Calculated properties

Formula; Space group; System; lab value; Theory; Remark; Result
Zr2Te3Cl8; C2, monoclinic; -; -; HSE06 with spin-orbit coupling; -; "share of the conduction edge's spins on one axis in HSE06 76 %; spin splitting at the conduction edge in HSE06 8 meV; band gap with spin-orbit coupling in HSE06 1.40 eV; spin splitting at the valence edge in HSE06 436 meV; linear coefficient of the conduction edge's spin splitting in HSE06 0.11 eV Å; overall share of the conduction edge's spins on one axis in HSE06 72 %"
Ge2TaSe4; P3m1, trigonal; -; -; r2SCAN meta-GGA; the magnetic order is undecided; "largest atomic moment 0.42 μB; magnetisation 0.05 T; size of the spin polarisation at Fermi level 54 %; lead of parallel spins over the best other order 0.0 meV per magnetic atom"
BeScI; P-3m1, trigonal; -; -; r²SCAN+rVV10; -; formation energy -0.69 eV/atom
ZrNF; R-3m; -; -; rev-vdW-DF2; -; "theoretical excess of a free layer's least direct gap over its band gap 0.00 eV; depth of a free layer's highest filled level below the vacuum's 6.33 eV; step in the vacuum level across a free layer 0.00 eV; theoretical excess of a free layer's band gap over the crystal's 0.01 eV; net moment of a free layer 0 μB per nm²"
nepheline (NaAlSiO4); -; -; formation enthalpy = -2094.7 kJ/mol (nepheline, 298 K); r2SCAN meta-GGA; -; formation energy -2.97 eV/atom
Al3B5N8; Pmm2, orthorhombic; under 3 GPa pressure; -; PBE0@PBE; -; theoretical smallest direct gap 5.083 eV
Na3AuS2; R-3c, rhombohedral; -; -; r²SCAN+rVV10; -; "density 4.02 g/cm³; energy above competing phases -19 meV/atom; cohesive energy 3.26 eV/atom"
W3Ni; Pm-3m, cubic; -; -; PET-OMat-S (machine-learned potential); -; lowest optical phonon at the zone centre (negative if imaginary) 138.1 cm⁻¹
ZnCrO4; Cmcm; temperature: 300; -; r2SCAN meta-GGA; -; "share of the heat-carrying phonons' scattering that is by four-phonon collisions at 300 K by the Boltzmann equation in r2SCAN 8 %; free path beyond which half of the heat is carried at 300 K by the Boltzmann equation in r2SCAN 18.9 nm"
ordered AuBr0.25Cl0.75; Pmm2, orthorhombic; -; -; r²SCAN+D4; -; "density 7.78 g/cm³; energy above competing phases 14 meV/atom"
zinc-blende ZnO; -; +1.2% isotropic strain within the (001) plane; -; PBE+D3; -; lowest optical phonon at the zone centre (negative if imaginary) 386.8 cm⁻¹
TmAg2AsS4; P2; -; -; r²SCAN+rVV10; 4f moments left out; magnetic moment 0.00 μB/atom
Zr2AsPo2; R-3m; -; -; r2SCAN meta-GGA; -; resistivity at 300 K 54.7 μΩ cm
CaLaTc4Si4; P4/mmm; -; -; PBEsol, quasi-harmonic to first order; -; "mean linear thermal expansion at 300 K by PBEsol 6.0 10⁻⁶/K; mean linear thermal expansion from 300 to 1000 K by PBEsol 6.5 10⁻⁶/K; mean Grüneisen parameter at 300 K by PBEsol 1.06; thermal pressure coefficient at 300 K by PBEsol 2.31 MPa/K"
Tl3TaS4; I-43m, cubic; -; -; r²SCAN, static, by perturbation theory; -; "largest static d for like polarisations 9.55 pm/V; powder-averaged static d 6.99 pm/V"
HfZrTi2Al2; P-6m2, hexagonal; -; -; r2SCAN meta-GGA; -; volume 18.3 Å³/atom
4H-SiC:Al,Ge ([Al] = 10^20.5 cm⁻³, [Ge] = 10^19.8 cm⁻³, growth temperature 2200 °C, anion share 1); -; -; -; VASP (PBEsol with hybrid band edges); -; "log10 of the holes per cm³ 18.25; acceptor level 0.354 eV; supersaturation 0.116 eV"
BiPtI; R-3m; -; -; r²SCAN+rVV10; -; volume 28.9 Å³/atom
ordered Sc0.5Ga0.5N; R-3m, rhombohedral; using the ScInN2 cell parameters; -; vdW-DF-cx; -; theoretical band gap 0.75 eV
HfZrAs2Br2; Pmm2, orthorhombic; -; -; r²SCAN+rVV10; -; "shear modulus 26 GPa; Young's modulus 63 GPa"
KO3Cl phase II; R3m, rhombohedral; -; -; DFT (PBEsol); -; "shear modulus (Hill average) 10.68 GPa; Young's modulus (Hill average) 26.39 GPa; elastic constant C11 40.80 GPa; elastic constant C12 12.76 GPa; elastic constant C13 12.11 GPa"
nickel disilicide; Fm-3m, cubic; -; -; DFT (PBEsol); -; "phonon-limited resistivity at 300 K along the best direction 11.00 μΩ cm; ratio of the highest to the lowest resistivity by direction 1.00; resistivity at 300 K of a square wire 8 nm wide 21.5 μΩ cm"
tellurium; I4/mcm, tetragonal; -; Te (amorphous): formation enthalpy = 2.7 kcal/mol (298 K); DFT (PBE); -; formation energy 0.11 eV/atom
Na2OsSbO6; P-1, triclinic; -; -; r2SCAN meta-GGA; -; "density 6.65 g/cm³; energy above competing phases 60 meV/atom; cohesive energy 4.54 eV/atom"